With r²SCAN, we obtain for the 121Sb Mössbauer spectrum of BaCu2Sb2 (I4/mmm) a Sb IS vs. InSb of 0.48 mm/s, a Sb Mössbauer quadrupole coupling constant e²qQ of -11.88 mm/s, a V_zz at the Sb nucleus of 27.1 ×10²¹ V/m² and an electric field gradient asymmetry η at the antimony nucleus of 0.00.
With r2SCAN+rVV10, we obtain for the 121Sb Mössbauer spectrum of CsGaSb₂ (C2/c) a Sb IS vs. InSb of -0.69 mm/s, a Sb Mössbauer quadrupole coupling constant e²qQ of -11.17 mm/s, a V_zz at the Sb nucleus of 25.5 ×10²¹ V/m² and an electric field gradient asymmetry η at the antimony nucleus of 0.84.
Calculations on the 121Sb Mössbauer spectrum of SbI5Cl6 (P-1) with r2SCAN+rVV10 yield a Sb IS vs. InSb of 4.18 mm/s, a Sb Mössbauer quadrupole coupling constant e²qQ of -4.13 mm/s, a V_zz at the Sb nucleus of 9.43 ×10²¹ V/m² and an electric field gradient asymmetry η at the antimony nucleus of 0.53.
With r2SCAN+rVV10, we obtain for the 121Sb Mössbauer spectrum of KNa2SbBr6 (R3) a Sb IS vs. InSb of -9.69 mm/s, a Sb Mössbauer quadrupole coupling constant e²qQ of 0.58 mm/s, a V_zz at the Sb nucleus of -1.32 ×10²¹ V/m² and an electric field gradient asymmetry η at the antimony nucleus of 0.00.